DFT results

InAu2Mg3La3 in #189 by r2SCAN (remark: metallic, and in good metals electrons carry most of the heat) => Pugh's ductility index (B/G) 2.72, longitudinal sound velocity vL 3.41 km/s, transverse speed of sound 1.70 km/s, Debye-averaged speed of sound 1.90 km/s, T_Debye 191 K, glass limit of κ_lat 0.43 W/(m K)
Cs2KPb3PoC2O6F3 in #156 by HSE06 => calculated Eg^dir 1.65 eV
Cu3Al(001) [Pmmn]/YPt3(100) [Pm-3m] interface, fit 3 by r²SCAN+rVV10 => work of separation 3.82 J m-2, closest atomic contact across the interface 2.32 angstrom, junction contact potential -0.853 eV
Ga2Sr3P4 in #15, gallium-site vacancy, in the growth that favours it most by r²SCAN with HSE06 band edges => defect formation enthalpy with the Fermi energy at midgap 1.81 eV
TiSe3 in #63, on the lattice of TiS3 by r²SCAN+D3(BJ) => calculated VBM–CBM gap 0.00 eV
Nb2TaN5 in #36 by r2SCAN => εs 56.5
ScP in #194, started as wurtzite by AM05 => electronic density of states near the Fermi level (within about 0.2 eV) 0.073 states/eV per atom, energy relative to the NiAs-type phase 143.4 meV/atom
tetragonal CHN, at 3 GPa by MGGAC (remark: doubtful) => harmonic mean of the directional hole effective masses 2.167 m_e